DFT results

r2SCAN with HSE06 band edges gives the InGaP2 (110)–Ti2AlC interface (remark: this method failed a lab check: a barrier's change between two contacts on one III–V crystal; this method failed a lab check: a barrier's change between two nitrides or other such compounds on Si or Ge) an n-type SBH of 0.703 eV and a p-type SBH of 1.03 eV.
r2SCAN predicts that BaCa2Al2Ge2 (Immm) has an ε″ (interband, 0.5 eV) of 2.3, an ε″ (interband, 0.75 eV) of 5.4, an ε″ (interband, 1 eV) of 8.0, an ε″ (interband, 1.25 eV) of 11, an ε″ (interband, 1.5 eV) of 9.5 and an ε″ (interband, 2 eV) of 12.